Simulation summary

r²SCAN predicts that Ca3ZnGe3 (C2/m) has a bulk modulus of 54 GPa.

r²SCAN gives orthorhombic TaNb2Mo2 (Cmcm) a bulk modulus of 217 GPa.